DFT results

[r2SCAN+U] Y2MnHfO6 (P2_1/c, monoclinic): elastic modulus c44 = 88.2 GPa, elastic modulus c55 = 66.9 GPa, elastic modulus c66 = 66.2 GPa, elastic modulus c15 = -8.5 GPa, elastic modulus c25 = 1.8 GPa, elastic modulus c35 = -4.4 GPa
[r2SCAN with HSE06 band edges] LiGaSi2O6 clinopyroxene (C2/c, monoclinic), gallium-on-lithium antisite defect, at the chemical potential limit most favorable to the defect (remark: further charges may be stable; The perfect crystal gains by a distortion that a defect or a carrier set off in another calculation, so it is probably unstable at 0 K, and these numbers are for the undistorted form): defect formation energy E^f for a mid-gap Fermi level = 1.02 eV
[DFT-r2SCAN] V2Fe5SiB2 (P4/mbm, tetragonal): largest on-site spin moment (sphere-integrated) = 0.25 μ_B
[PBEsol0] CuHg2AlTe4 (Pmn2_1, orthorhombic), [100] axis strained uniaxially by -3%: calculated minimum vertical band gap = 1.412 eV, median optical transition energy E_med = 4.899 eV
[r2SCAN+rVV10] F-43m AlAs(111)B on I222 Ag2BaSnSe4(010), fit 2: work of separation = 1.14 J m⁻², closest atomic contact across the interface = 2.40 Å, interfacial dipole = 0.0419 eV
[DFT-r2SCAN] Na3AuO2 (P42/mnm): electric field gradient Vzz at O = 10.6 ×10²¹ V/m², EFG asymmetry (O) = 0.05, absolute value of the nuclear quadrupole coupling constant of oxygen = 6.55 MHz, O NQR frequency ν_NQR (highest line) = 1.96 MHz
[r2SCAN+rVV10] amorphous Sc0.37Hf0.35Zr0.28O1.51N0.21 (remark: a learned potential made the glass): mean Z*_Hf = 4.93 e, mean Z*_N = -3.19 e, mean Z*_O = -2.60 e, mean Z*_Sc = 3.85 e, mean Z*_Zr = 5.04 e
[MACE-MPA-0 (machine-learned potential)] Fe3CoPt2Ni2 (Pmmm), -1.5% uniaxial strain along [100]: E_strained − E_unstrained = 1.431 meV/atom, σ (uniaxial, tension positive) = -2.412 GPa
[RPA+ on r2SCAN's orbitals] 4H-SiC, silicon-vacancy-assisted migration of silicon-site tellurium, doubly negative (remark: this method missed its lab check): Em in the (0 0 1) plane = 4.72 eV
[DFT-r2SCAN] TcCoGa (I4mm, tetragonal): misfit strain for the best symmetry-preserving match to Si(001) = 2.3 %, minimum matching area on Si(001) within 2% lattice mismatch = 89 Å², lattice mismatch strain with Si(001) for the best simple match that retains symmetry = 2.3 %, epitaxial strain on Si(001) (best simple match) = 2.3 %
[DFT-r2SCAN] Sr3Al2Si4 (C2/m, monoclinic): mean atoms-in-molecules (AIM) charge on Sr = 1.32 e, mean atoms-in-molecules (AIM) charge on Al = 1.20 e, mean atoms-in-molecules (AIM) charge on Si = -1.59 e
[DFT-HSE06] Ba2AuN2 (C2/c, monoclinic): largest sphere-integrated N moment magnitude = 0.23 μ_B
[SG4] Rh2Ga2Ge (P-3m1, trigonal) (remark: doubtful: the average over energy may be far from the value at the Fermi level itself, and can even change the other way): average DOS within approximately ±0.2 eV of the Fermi level = 0.514 states/eV per atom
[DFT-r2SCAN] AgCO3 (C2/c, monoclinic), calculated at 300 K: cubic force at classical thermal amplitudes (% of harmonic) = 15
[SevenNet-0 (machine-learned potential)] Hf2V3Co (R-3m, rhombohedral), uniaxial [11-20] strain of +2%, laterally clamped: frequency of the lowest Γ-point optical mode (negative values denote imaginary frequencies) = 43.43 1/cm
[PBEsol+D3(BJ)] Ga2AlN3 (I-4m2, tetragonal): atomic volume = 11.0 Å³ per atom
[N12] Rb2KAg3Sb2 (R-3m, rhombohedral), sodium substitutional on potassium, 1 of 4 replaced: substitutional energy = 0.65 eV
[r2SCAN + SOC] LaBi5O9 (Cm, monoclinic): hole-band spin splitting = 4 meV, valence-band spin-splitting coefficient α = 0.06 eV Å, spin-splitting energy ΔE (CB) = 48 meV, coefficient α of the linear-in-k spin splitting in the conduction band = 0.23 eV Å
[r2SCAN+rVV10] CsAgPSe3 (P2_1/c, monoclinic): elastic modulus c44 = 12.9 GPa, elastic modulus c55 = 6.0 GPa, elastic modulus c66 = 8.0 GPa, elastic modulus c15 = -6.4 GPa, elastic modulus c25 = 1.8 GPa, elastic modulus c35 = 1.4 GPa
[DFT-r2SCAN] MgSiTeO6 (P-31c): atomic volume = 10.2 Å³ per atom
[DFT-HSE06] Mn2S3 (R-3, rhombohedral): calculated electronic band gap = 0.00 eV
[DFT-r2SCAN] Sc3Zn3C (Fd-3m, cubic): optical reflectivity R at 450 nm = 45 %, optical reflectivity R at 550 nm = 45 %, optical reflectivity R at 633 nm = 56 %, optical reflectivity R at 650 nm = 57 %
[DFT-r2SCAN] La3Te4O10Cl5 (P-1): minimum Te–O interatomic distance = 1.82 Å, minimum La–O interatomic distance = 2.34 Å, minimum La–Cl interatomic distance = 2.82 Å, minimum Te–Cl interatomic distance = 3.25 Å
[r2SCAN+rVV10] C12H16Cd5Cl2N28O2 (P-1): energy above the convex hull = 289 meV/atom, E_coh = 4.32 eV atom⁻¹, D_calc = 2.61 g cm⁻³